Simulation summary

Within HISS+SOC, ScPtGa in P$\bar{6}$2m, No. 189 is found to have a volume of the unit cell of 153.8 Å³, a number of formula units Z of 3 and a volume per atom of 17.08 Å³. Within HSE06, BaSiO3 in P212121 is found to have a cell volume V (20 atoms) of 323.6 Å³. Within r2SCAN, Zr$_{5}$NiSb$_{9}$ in P4/n, No. 85 is found to have a unit cell volume (Z = 2) of 693.9 Å³. Within SevenNet-0+D3(BJ) (machine-learned potential), Ta2O5 in Pmmn (remark: doubtful) is found to have a cell volume V of 196.1 Å³ and a number of formula units Z of 2. Within PET-OMat-S+D3(BJ) (machine-learned potential), BeHg$_{2}$STe$_{2}$ in P6$_{3}$mc, No. 186 is found to have a volume of the conventional unit cell of 326.2 Å³ and a number of atoms in the cell of 12. NbAu2 in I4/mmm was studied in optB88-vdW, where its conventional cell volume (Z = 2) equals 107.3 Å³. cubic GeTe was studied in MS2, where its volume of the unit cell (8 atoms) equals 203.0 Å³. Within PBEsol, Ca$_{2}$TaHfO$_{6}$ in R3, No. 146 is found to have a volume of the unit cell (hexagonal axes) of 377.6 Å³, a number of atoms in the cell of 30 and a volume per atom of 12.59 Å³.